Q: What does HSE06 give for alpha-Ga2O3 (R-3c)?
A: The total spin moment is 0.00 μB/formula unit.

Q: What does HSEsol give for Ba2OTe (P4/nmm)?
A: The total magnetic moment per formula unit is 0.00 μB.

Q: What does r²SCAN give for V2NH (P-3m1)?
A: The total spin moment per formula unit is 0.00 μB.

Task: estimate the HSE06 result for PtWO4 (Cmmm).
Answer: total magnetic moment per formula unit 0.00 μB

Q: What does r²SCAN give for NaLaRu4As4 (P4/mmm)?
A: The net magnetic moment is 0.00 μB per formula unit.

Q: What does r2SCAN+U give for Cr2GeO5 (I4_1/amd)?
A: The total magnetic moment per formula unit is 0.00 μB.

Task: estimate the r²SCAN result for Nb2SbO6 (C2/c).
Answer: net magnetic moment per f.u. 1.00 μ_B

Task: estimate the PBEsol result for Au2MnGeS4 (I-42m) (remark: another spin order may be lower).
Answer: magnetic moment 4.90 μB/formula unit